According to DFT-r2SCAN, MgPt₅Si in P4/mmm, tetragonal has a field gradient Vzz (Mg) of 0.03 ×10²¹ V/m² and a field gradient's asymmetry (Si) of 0.00.
At the r²SCAN with HSE06 band edges level, a missing oxygen atom in BaPr₂Sc₂O₇ in P4₂/mnm, tetragonal (lattice site 8j, frac. coords. 0.31 0.31 0.29, grown under conditions where the defect forms most readily) (remark: further charges may be stable) shows a formation energy with Fermi level at valence band top (charge +2) of -6.54 eV, a formation energy with Fermi level at valence band top (charge +1) of -3.48 eV and a formation energy with Fermi level at valence band top (charge 0) of 0.49 eV.
According to r²SCAN+rVV10, Rb₂NbBr₂Cl₄ in I4/mmm, tetragonal has an energy above hull of 0.0 meV/atom, a cohesive energy of 3.70 eV/atom and a density of 3.58 g/cm³.
At the DFT-r2SCAN level, Sc₈PtAl₂ in Immm, orthorhombic shows a plasma frequency of 1.76 eV, a rms Fermi velocity of 2.03 ×10⁵ m/s, a resistivity times mean free path of 34.6 ×10⁻¹⁶ Ω m², a lowest plasma frequency of 0.99 eV, a highest plasma frequency of 2.09 eV and a resistivity times mean free path along best axis of 23.3 ×10⁻¹⁶ Ω m².